Computed values

KClO4 (space group P41212, tetragonal) by r2SCAN meta-GGA -> theoretical min. direct gap 6.61 eV [measured: KClO4 (Pnma): band gap = 6.0 eV (approximate value)]